Computed values

| formula | space group | system | functional | remark | result |
|---|---|---|---|---|---|
| RbSm3F10 | Fm-3m | - | r2SCAN meta-GGA | - | C11 140 GPa; C12 64.4 GPa; C44 45.5 GPa |
| Mg3Al2Si3O12 | Ia-3d | beryllium replacing aluminum | r2SCAN with HSE06 band edges | further charges may be stable | acceptor level (0/−) above Ev 1.69 eV; acceptor level (0/−) below Ec 5.37 eV |